Calculated properties

We ran r²SCAN on As2In5Sb3 (Imm2) (-4.5% biaxial strain in the (001) plane, other dimensions held) and found that its wavenumber of the lowest-lying optical phonon at the Brillouin zone centre (negative if imaginary) is 23.61 1/cm. We ran r²SCAN on FrLaNb2O7 (P4/mmm) and found that its per-atom electron population of the occupied La(5d) states is 1.1, its centroid of the occupied La 5d PDOS (E_VBM = 0) is -2.74 eV, its per-atom electron population of the occupied La(4f) states is 0.2, its centroid of the occupied La 4f PDOS (E_VBM = 0) is -1.65 eV, its per-atom electron population of the occupied Nb(4d) states is 2.5 and its centroid of the occupied Nb 4d PDOS (E_VBM = 0) is -3.77 eV. When Br2CaH (C2/m) is calculated with r2SCAN+rVV10, the effective mass of holes at 6° to the bc-plane normal is 1.2 m_e, the effective hole mass parallel to b is 4.1 m_e and the mh at 6° to [001] is 5.3 m_e. When Na3Gd(BO3)2 (P21/c) is calculated with r²SCAN, the Js is 0.57 T. We ran r2SCAN+rVV10 on F6Hg3SiTe2 (C2/m) and found that its electric field gradient Vzz at Te is 14.7 ×10²¹ V/m² and its asymmetry parameter η of the Te EFG tensor is 0.96. We ran r2SCAN with spin–orbit coupling on mobile holes (h⁺) in chromyl fluoride (P2_1/c) (remark: The holes are so heavy that they may hop rather than move in bands, which the calculation assumes) and found that its Seebeck coefficient at 300 K and a carrier concentration of 1e+18 cm⁻³ is 827 μV/K, its Seebeck coefficient at 300 K and a carrier concentration of 1e+19 cm⁻³ is 628 μV/K, its Seebeck coefficient at 300 K and a carrier concentration of 1e+20 cm⁻³ is 430 μV/K and its Seebeck coefficient at 300 K and a carrier concentration of 1e+21 cm⁻³ is 230 μV/K. We ran r2SCAN+rVV10 on glassy Ge44As8Se24Te24 (remark: a learned potential made the glass) and found that its harmonic specific heat at 100 K is 0.208 J g⁻¹ K⁻¹, its harmonic specific heat at 150 K is 0.243 J g⁻¹ K⁻¹, its harmonic specific heat at 200 K is 0.259 J g⁻¹ K⁻¹, its harmonic specific heat at 250 K is 0.268 J g⁻¹ K⁻¹, its harmonic specific heat at 300 K is 0.273 J g⁻¹ K⁻¹ and its harmonic specific heat at 400 K is 0.278 J g⁻¹ K⁻¹. We ran r²SCAN on EuNa3O8P2 (C2/m) and found that its hull distance is 11 meV/atom, its cohesive energy is 5.13 eV per atom and its D_calc is 3.95 g/cm3. When HfZrTiIn (P4/nmm) is calculated with r²SCAN, the unsigned on-site spin magnetic moment (Ti, w/ SOC) is 0.53 μB. When a (110) slab of gallium(III) sulfide (Imm2) (terminated by S over Ga) is calculated with r²SCAN, the outward displacement of the outermost S atoms relative to the slab centre is 0.02 angstrom. We ran r²SCAN on GaGeLa2 (P2_1/m) and found that its ρλ figure of merit along the worst transport axis is 194 ×10⁻¹⁶ Ω m². When Y2RhSi2 (C2/m) is calculated with r²SCAN, the Curie point temperature is 163 K, the magnetic transition temperature (MFA) is 254 K, the θCW is 254 K and the bandwidth of spin-wave excitations is 331 meV. We ran r2SCAN+U on CaFeF5 (P21/c) (at 300 K) and found that its lattice thermal conductivity (kL) is 1.8 W/(m K), its phonon thermal conductivity of the isotopically pure crystal is 1.8 W/(m K), its lattice thermal conductivity at a crystallite size of 100 nm is 1.6 W/(m K), its lattice thermal diffusivity is 0.71 mm²/s, its volumetric specific heat at constant volume is 2.48 MJ/(m³ K) and its heat-capacity-weighted anharmonic phonon linewidth as a percentage of frequency is 6.1. We ran r²SCAN on Zr5Ni4P4 (I4/m) and found that its electric field gradient Vzz at Ni is 2.35 ×10²¹ V/m², its asymmetry parameter η of the Ni EFG tensor is 0.18, its magnitude of e²qQ/h at the Ni site is 9.21 MHz, its frequency of the uppermost Ni NQR line is 4.63 MHz, its electric field gradient Vzz at P is 1.26 ×10²¹ V/m² and its asymmetry parameter η of the P EFG tensor is 0.84. We ran r²SCAN on EuGeF6 (Fm-3m) and found that its hull distance is 42 meV/atom, its cohesive energy is 4.65 eV per atom and its D_calc is 3.75 g/cm3. We ran r2SCAN+rVV10 on I4RbSnTl (I4mm) and found that its energy offset between the first and second valence bands is 1.56 eV. We ran HSE on Bi at the Se position (next to 1 Sn and 2 Ta) in a sheet of SSe3SnTa (4.17% Bi) and found that its DOS within ~0.4 eV of EF is 0.186 states/eV per atom. We ran G0W0 from r2SCAN (with r2SCAN's spin-orbit coupling added) on hafnium titanate (I4_1/amd) and found that its computed min. direct gap (G0W0, incl. SOC) is 5.88 eV and its computed G0W0+SOC direct–fundamental gap difference is 0.00 eV. When AlMgSi (P4/nmm) is calculated with r²SCAN, the plasma energy ħω_p is 7.11 eV, the Fermi-surface rms average of vF is 9.95 ×10⁵ m/s, the interconnect figure of merit ρλ is 10.4 ×10⁻¹⁶ Ω m², the lowest free-carrier plasma energy is 4.54 eV, the maximum plasma energy ħω_p is 8.09 eV and the ρ0λ along the best axis is 8.34 ×10⁻¹⁶ Ω m². When AsZnZr4 (P4/mcc) is calculated with r²SCAN, the Fermi-level density of states is 0.76 per eV per atom. When GdGe4Na9S12 (C2) is calculated with r²SCAN, the onset of opposite-spin states below the top of the valence band is 0.00 eV and the energy of the other spin channel's band edge above the conduction band minimum is 0.06 eV. When glassy Ge47Se40Te13 is calculated with r2SCAN+rVV10 (remark: a learned potential made the glass), the material density is 4.951 g/cm3, the E-modulus is 27.991 GPa, the average atomic coordination is 2.940, the average nearest-neighbor bond length is 2.545 angstrom and the formation energy relative to the pure elements is -0.089 eV per atom. We ran GGA-PBEsol on CrCu2O2 (P-3m1) (remark: not the ground state; without LO-TO splitting) and found that its highest Γ-point phonon frequency is 608 1/cm. We ran r²SCAN on GaInIr (Pnma) and found that its interband contribution to ε2 at 0.5 eV is 28, its interband contribution to ε2 at 0.75 eV is 23, its interband contribution to ε2 at 1 eV is 25, its interband contribution to ε2 at 1.25 eV is 19, its interband contribution to ε2 at 1.5 eV is 18 and its interband contribution to ε2 at 2 eV is 16. We ran r2SCAN+rVV10 on S3SeSnZr (Pm) (remark: doubtful: the gap is so narrow that the bands may be crossed or inverted) and found that its computed band-gap energy is 0.1 eV. When antiperovskite AgFe3N is calculated with r²SCAN, the real part ε1 of the complex permittivity for 633 nm light is 2.4 and the ε2 at 633 nm is 20. We ran r²SCAN on Li4MoO5 (P-1) and found that its hull distance is 11 meV/atom, its cohesive energy is 4.90 eV per atom and its D_calc is 3.85 g/cm3. When La4InSnO (Cmcm) is calculated with r²SCAN, the Fermi-level density of states is 0.82 per eV per atom. We ran r²SCAN on a (111) slab of C2KN5O2 (P-1) and found that its surface energy is 0.2 J m⁻². We ran r²SCAN on Au2BaCa4 (P2_1/m) and found that its electric field gradient Vzz at Ba is 4.32 ×10²¹ V/m², its asymmetry parameter η of the Ba EFG tensor is 0.82, its magnitude of e²qQ/h at the Ba site is 24.6 MHz and its frequency of the uppermost Ba NQR line is 13.6 MHz. When Al2As3B3Sb2 (Imm2) (+2% uniaxial strain along [010]) is calculated with r²SCAN, the a-axis length is 3.696 angstrom, the b is 3.834 angstrom, the lattice constant c is 27.40 angstrom, the D_calc is 4.745 g/cm3, the ⟨dNN⟩ is 2.252 angstrom and the distance from aluminum to the closest atom in its first coordination shell is 2.421 angstrom. We ran HSE06 with spin-orbit coupling on AgIn3K2Se6 (C2/c) (on the r2SCAN+rVV10 structure) and found that its computed Eg (direct) is 1.99 eV.